* La2MnCoSi6 (space group Amm2): MACE-MPA-0 (machine-learned potential) minimum optical phonon frequency ω_min at the Γ point (imaginary modes negative) 91.44 cm^-1
* cubic SnRuMn₂ (space group F4̄3m): PBEsol+DMFT largest paramagnetic-state d-shell local moment at long times 3.645 μB, largest equal-time local magnetic moment of any d shell 3.790 μB
* KBS3 (space group P21/c): r2SCAN shifted to the HSE06 gap threshold energy for direct absorption of 1 per micrometer 3.64 eV, calculated onset–gap separation (E_onset − E_gap) 0.23 eV, absorption coefficient at 589 nm from direct transitions 0.00 per μm
* SrBaAs₂ (space group P6̄2m), (112̄0) face, terminated by a half layer of Sr, with 2 Sr beneath, from the bulk band edges: r2SCAN+rVV10 E_vac − E_CBM 2.09 eV
* Fe₃Mn₂ (space group C2/c), (112) face: r2SCAN work function 4.17 eV
* Al₈Fe₄Th (space group I4/mmm): r2SCAN L* (CIELAB colour) 79, a* 1, b* (CIELAB color) 1, C*ab 1
* Al₇PAs₂Sb₄ (space group R3m), at 2 GPa: r2SCAN0 calculated Eg 2.04 eV
* LuSbO₄ (space group P2/c), on the lattice of LuBiO4: PBEsol minimum optical phonon frequency ω_min at the Γ point (imaginary modes negative) 38.05 cm^-1